Computed values

[r2SCAN+U, scaled to measurement] Sr₅O₂(AsO₃)(AsO₄) in P1, ion: Mn2+: energy of Mn²⁺'s emission from r2SCAN+U = 1.96 eV